1. InPrSr₂Te₅ (Cmc2₁, #36): HSE06 (remark: 4f levels left out) computed E_gap 1.5 eV
2. AuCuY₁₀ (I4/mmm, #139): AM05 computed E_gap 0.0 eV
3. rock-salt ScSe (Fm-3m): LDA computed E_gap 0.0 eV
4. Sn₂GeSi (R3m, #160), -3% isotropic strain within the (0001) plane: r²SCANh (remark: doubtful) computed E_gap 0.6 eV
5. C₁₄H₈S₆ (P2₁/c, #14), at 4 GPa: HSE06+D3(BJ) (remark: doubtful: the cell isn't fully relaxed) computed E_gap 1.3 eV
6. BiGaAsO6 (P-31c): r2SCAN computed E_gap 0.0 eV
7. LaAg3Ga (I4mm): HSE06 computed E_gap 0.0 eV
8. LaOH (F-43m, #216): HSE12s computed E_gap 4.9 eV
9. Ba₃As₂P₄N₈O₆ (P-1, #2), +1.2% axial strain in the [001] direction: HSE06 computed E_gap 5.3 eV
10. InNa₂H₅ (P4/mmm, #123): HSE06 computed E_gap 1.5 eV
11. ZnTi2O2(PO4)2 (Fdd2): HSE06 computed E_gap 4.7 eV
12. WCeCa₂O₆ (R-3, #148): r²SCAN+U computed E_gap 0.8 eV
13. chalcopyrite CaGeN₂: HSE06 computed E_gap 4.0 eV
14. ZrVS₄ (I-4, #82): BEEF-vdW computed E_gap 0.0 eV
15. NbCr₇Mg₁₆N₂₄ (Pm, #6): HSE06 computed E_gap 1.8 eV
16. Li2HgSiTe4 (I-42m): HSE06 computed E_gap 1.6 eV
17. Ru₄Ti₃Sb₂ (R3m, #160): r2SCAN computed E_gap 0.7 eV
18. Ru₂Pb₂O₇ (Ima2, #46): r2SCAN computed E_gap 0.0 eV
19. RuLaH₅ (P2₁/m, #11): HSE06 computed E_gap 0.0 eV
20. CVMo (P3m1, #156), m/n superlattice, m = 1, n = 1: HSE12s computed E_gap 0.0 eV; vs experimental value: CVMo (hexagonal): band gap = 0 eV (a metal, no gap)
21. Al0.938Mo0.062P (F-43m), random alloy: HSE06 computed E_gap 0.6 eV
22. Li3Mg5GeSb3 (R3m): r2SCAN computed E_gap 1.1 eV
23. LiCmCu₂P₂ (P-3m1, #164): HSE06 computed E_gap 0.0 eV
24. Pt₃Ni (Pnma, #62): HSE06 computed E_gap 0.0 eV
25. Rh₂HfAsP (P3m1, #156), m/n superlattice, m = 1, n = 1: MVS computed E_gap 0.0 eV
26. CoTa₄Si (P4/mbm, #127): r2SCAN computed E_gap 0.0 eV
27. GaIn₅S₇ (P2₁/m, #11): HSE06 computed E_gap 1.1 eV
28. PtMg₂SrGe (I4mm, #107), (1 0 0)-oriented surface, 4.4 Å thick film: SG4 computed E_gap 0.0 eV
29. Ge₃SSe₅ (P31m, #157): B3PW91 computed E_gap 1.0 eV
30. Ni₅CoV₂ (Pbam, #55): r2SCAN computed E_gap 0.0 eV
31. Al3BiTe2 (I4/mmm), on the lattice of In3BiTe2: HSE06 computed E_gap 0.0 eV
32. LaMg2Cu (Cmcm): r2SCAN computed E_gap 0.0 eV